Ba2CoSi (space group R3m, rhombohedral) by PBEsol+SOC -> density of states within about 0.2 eV of the Fermi level 1.208 states/eV per atom
RuGa (space group Immm, orthorhombic) by GGA-PBEsol -> density of states within about 0.2 eV of the Fermi level 0.742 states/eV per atom, mean Fermi velocity 4.286 10⁵ m/s, shear modulus (Hill average) 73.73 GPa, Young's modulus (Hill average) 197.7 GPa, Poisson's ratio (Hill average) 0.341, longitudinal speed of sound in a polycrystal 5.498 km/s
Y2AlSi2 (space group Immm, orthorhombic), -1% biaxial strain in the (001) plane by LDA (VWN) -> density of states within about 0.2 eV of the Fermi level 0.482 states/eV per atom
NbTaCo (space group Imma, orthorhombic) by GGA-PBEsol -> density of states within about 0.2 eV of the Fermi level 1.243 states/eV per atom, shear modulus (Hill average) 75.76 GPa, Young's modulus (Hill average) 203.7 GPa, Poisson's ratio (Hill average) 0.345, longitudinal speed of sound in a polycrystal 5.155 km/s, transverse speed of sound in a polycrystal 2.510 km/s
Co3PtNi2 (space group P3m1, trigonal) by GGA-PBEsol -> density of states within about 0.2 eV of the Fermi level 1.075 states/eV per atom, spin polarisation near the Fermi level -69.72 %, shear modulus (Hill average) 118.9 GPa, Young's modulus (Hill average) 305.9 GPa, elastic constant C11 441.0 GPa, elastic constant C12 162.5 GPa
Zr2Cd (space group I4/mmm, tetragonal) by LDA -> density of states within about 0.2 eV of the Fermi level 0.762 states/eV per atom, mean Fermi velocity 3.706 10⁵ m/s
RhAuCu4 (space group Pmmm, orthorhombic) by LDA -> density of states within about 0.2 eV of the Fermi level 0.732 states/eV per atom
Fe2NiPb (space group P4/mmm) by MS1 -> density of states within about 0.2 eV of the Fermi level 0.792 states/eV per atom, mean Fermi velocity 3.348 10⁵ m/s, spin polarisation near the Fermi level -40.69 %, largest spin moment on one atom 2.710 μB
TiInSn (space group Cmcm, orthorhombic) by r2SCAN+SOC -> density of states within about 0.2 eV of the Fermi level 0.532 states/eV per atom
Na2NiZnO4 (space group P2/m, monoclinic), +2.4% uniaxial strain along [100] by r²SCAN -> density of states within about 0.2 eV of the Fermi level 0.234 states/eV per atom, energy relative to the unstrained cell 3.323 meV/atom, uniaxial stress, positive in tension 4.406 GPa
Sr2Pd4As3Pb (space group P-4m2, tetragonal) by GGA-PBEsol -> density of states within about 0.2 eV of the Fermi level 0.558 states/eV per atom
BaCu2Sb2 (space group P4/nmm, tetragonal) by GGA-PBEsol -> density of states within about 0.2 eV of the Fermi level 0.351 states/eV per atom